Computed values

Calculations on the Zr vacancy in orthorhombic ZrSrO₃ (Pnma) (in the growth that favours it most) with r²SCAN with HSE06 band edges yield a formation energy (E_F = E_g/2) of 2.59 eV.
With r²SCAN+rVV10 with HSE06 band edges, we obtain for the Cu vacancy in sulvanite NbCu₃Te₄ (P4̄3m) (in the growth that favours it most) a formation energy (E_F = E_g/2) of 0.51 eV.
With r²SCAN with HSE06 band edges, we obtain for antisite Mg on the Ba sublattice in MgBa₂B₆O₁₂ (R3̄) (in the growth that favours it most) a formation energy (E_F = E_g/2) of 2.11 eV.
Calculations on Si on the P site in SrP₃ (C2/m) (site 4i at 0.42 0 0.13, in the growth that favours it most) with r²SCAN with HSE06 band edges yield a formation energy (E_F = E_g/2) of 0.83 eV.